Computed values

SnCa3Se4 (space group Pmmm, #47) / DFT (PBEsol) / unit cell volume: 206.5 Å³ / number of atoms in the cell: 8 / volume per atom: 25.81 Å³